compound & symmetry & theory & volume of the conventional unit cell [Å³] & number of formula units Z \\
\hline
Zr5In & Cmmm & MACE-MPA-0 (machine-learned potential) & 271.2 & 2 \\